Al16Ga7In8MnO48 (C2) by r2SCAN meta-GGA (remark: the magnetic order is undecided) → magnetic moment 4.0 μB per formula unit
EuMnOSe (Cmc21) by r2SCAN meta-GGA → total spin moment per formula unit 0.00 μB
IrO6Sr4 (R-3c) by r2SCAN meta-GGA (remark: the magnetic order is undecided) → total spin moment 1.00 μB/formula unit
Co3SiU2 (P63/mmc) by PBEsol+SOC → net moment 0.28 μB/formula unit
Ag2S4SrV (I222) by r2SCAN meta-GGA → total magnetic moment 1.05 μB/formula unit
LuTe (P-6m2) by r2SCAN+rVV10 → total magnetic moment per formula unit 0.8 μB
Mn3W2Br12 (C2/m) by r2SCAN+U+rVV10 (remark: the magnetic order is undecided) → net magnetic moment 15.00 μB/formula unit
Ga2Ir (Cmcm) by r2SCAN meta-GGA → total spin moment 0.00 μB/formula unit